Computed values

## Rh3Zn4 (R-3)
r2SCAN results
unit cell volume (hexagonal axes, 42 atoms): 560.3 Å³
volume per atom: 13.34 Å³

## Al₄SiS₈ (I4̄m2)
r2SCAN results
unit cell volume (Z = 2): 604.8 Å³
volume per atom: 23.26 Å³

## dirubidium trisulfide (Cmc2₁)
r2SCAN+rVV10 results
volume of the unit cell (Z = 4): 589.2 Å³

## Au₂HPS₄ (P1)
r2SCAN results
cell volume: 192.2 Å³
number of formula units Z: 1